Computed values

Compound; Symmetry; Functional; Volume-normalized absorption cross section of a small nanosphere in water (400–700 nm) [μm²/μm³]; Volume-normalized absorption cross section of a small nanosphere in water (700–1350 nm) [μm²/μm³]
CaRhIn2; No. 63; DFT-r2SCAN; 22; 5.6
Co3Ir; No. 25; DFT-r2SCAN; 9.2; 3.2